Al(100) deposited on tetragonal BaTiO3(100) by r2SCAN+rVV10 -> shortest distance across 1.87 Å, interface dipole -0.0118 eV
Pm-3m SrTl(111) on P63/mmc Al5C3N(0001) by r2SCAN+rVV10 -> shortest distance across 2.59 Å, interface dipole 0.353 eV